| compound | symmetry | theory | result |
|---|---|---|---|
| cryolite-type Na3GdCl6 | No. 14 | PBE | unit cell volume 534.2 Å³; number of formula units Z 2; volume per atom 26.71 Å³ |
| trigonal TlMgBiBr6 | No. 149 | PET-OMat-S (machine-learned potential) | unit cell volume 336.6 Å³; number of atoms in the cell 9 |